{"formula": "tetragonal ScFeC2", "sg": "P4/nmm, tetragonal", "case": "non-spin-polarized", "xc": "r2SCAN", "calculated band gap E_g [eV]": 0.0}
{"formula": "hexagonal RbBrF2", "sg": "P63/mmc, hexagonal", "xc": "r2SCAN", "calculated band gap E_g [eV]": 3.4}
{"formula": "cubic Cs6MgGe8", "sg": "Pa-3, cubic", "xc": "HSE06", "calculated band gap E_g [eV]": 2.1}
{"formula": "CaH4O2Br2", "sg": "C2/m", "xc": "B3LYP", "calculated band gap E_g [eV]": 6.2}
{"formula": "chalcopyrite CdSnP2", "xc": "HSE06", "calculated band gap E_g [eV]": 1.2, "experiment": "band gap = 1.2 eV"}
{"formula": "monoclinic Na2CeHfTe4", "sg": "P2/m, monoclinic", "xc": "HSE06", "calculated band gap E_g [eV]": 0.0}
{"formula": "MnP-type NiSi", "xc": "SOGGA", "calculated band gap E_g [eV]": 0.0, "experiment": "band gap = 0 eV (metallic, no gap)"}
{"formula": "monoclinic Se2S", "sg": "C2, monoclinic", "xc": "GW (G₀W₀@r2SCAN)", "calculated band gap E_g [eV]": 2.2}
{"formula": "monoclinic Nb10CoRh", "sg": "C2/m, monoclinic", "xc": "LDA", "calculated band gap E_g [eV]": 0.0}
{"formula": "cubic La3Li3Sb4", "sg": "I-43d, cubic", "xc": "HSE06", "calculated band gap E_g [eV]": 0.6}
{"formula": "rhombohedral LiSbO3 (11-20)", "sg": "R-3c, rhombohedral", "case": "7.8-Å-thick slab", "xc": "HISS", "calculated band gap E_g [eV]": 3.7}
{"formula": "orthorhombic Tl3PS4", "sg": "Pnma, orthorhombic", "case": "based on the r²SCAN-rVV10 crystal structure", "xc": "PBE0", "calculated band gap E_g [eV]": 3.3, "experiment": "band gap = 2.2 eV (from P K emission and absorption edges, error 0.3 eV, X-ray emission and absorption)"}
{"formula": "monoclinic InIBr2", "sg": "Cm, monoclinic", "xc": "HSE06+D3", "calculated band gap E_g [eV]": 3.1}
{"formula": "trigonal ZnGeTeO6", "sg": "P321, trigonal", "xc": "DD-r2SCANH with spin-orbit coupling", "calculated band gap E_g [eV]": 3.8}
{"formula": "Eu2MnSbO7", "sg": "Imma", "xc": "HSE06", "calculated band gap E_g [eV]": 0.8}
{"formula": "rhombohedral CaBi2ZrO6", "sg": "R3, rhombohedral", "case": "external pressure of 6 GPa", "xc": "WC", "calculated band gap E_g [eV]": 3.1}
{"formula": "SnAt2", "case": "two-dimensional crystal, bilayer, 180° twist, At on top of At", "xc": "LDA+SOC", "calculated band gap E_g [eV]": 0.8}
{"formula": "rhombohedral Mg4PdZn2", "sg": "R-3m, rhombohedral", "xc": "HSE06", "calculated band gap E_g [eV]": 0.0}
{"formula": "rhombohedral Cs3NbOS3", "sg": "R3m, rhombohedral", "xc": "r2SCAN+rVV10", "calculated band gap E_g [eV]": 3.1}
{"formula": "orthorhombic CaNb3O6", "sg": "Immm, orthorhombic", "xc": "HSE06", "calculated band gap E_g [eV]": 0.5}
{"formula": "MgGe0.875Ti0.125O3", "sg": "R-3, rhombohedral", "case": "random substitutional alloy", "xc": "HSE06", "calculated band gap E_g [eV]": 5.5}
{"formula": "orthorhombic perovskite YScO3", "xc": "PBEsol", "calculated band gap E_g [eV]": 4.5, "experiment": "YScO3 (amorphous): band gap = 6.0 eV (film)"}
{"formula": "orthorhombic Hf2AgNi", "sg": "Amm2, orthorhombic", "xc": "HSE12s", "calculated band gap E_g [eV]": 0.0}
{"formula": "monoclinic Tl3La2ScTe6", "sg": "C2/m, monoclinic", "xc": "r2SCAN+rVV10", "calculated band gap E_g [eV]": 0.8}
{"formula": "orthorhombic TaWS4", "sg": "Pmmn, orthorhombic", "case": "two-dimensional crystal, 1 layer thick", "xc": "MS-PBEl", "calculated band gap E_g [eV]": 0.0}
{"formula": "Ni5Au", "sg": "Cmmm", "xc": "r2SCAN", "calculated band gap E_g [eV]": 0.0}
{"formula": "BiSF", "sg": "P63mc", "xc": "HSE06", "calculated band gap E_g [eV]": 2.4}
{"formula": "cubic Sc3Al5O12", "sg": "Ia-3d, cubic", "xc": "HSE06", "calculated band gap E_g [eV]": 5.8}
{"formula": "tetragonal Sr2ZrO2S2", "sg": "I4/mmm, tetragonal", "xc": "HSE06", "calculated band gap E_g [eV]": 3.5}
{"formula": "tetragonal Mg2CdZn2Se5 (100)", "sg": "I-4m2, tetragonal", "case": "4.1-Å-thick slab", "xc": "r2SCAN+D4", "calculated band gap E_g [eV]": 2.7}
{"formula": "monoclinic NaCuPuTeSe2", "sg": "P21/m, monoclinic", "xc": "r2SCAN+rVV10", "calculated band gap E_g [eV]": 0.0}
{"formula": "orthorhombic NaNi4(PO4)3", "sg": "Pnnm, orthorhombic", "xc": "HSE06", "calculated band gap E_g [eV]": 4.4}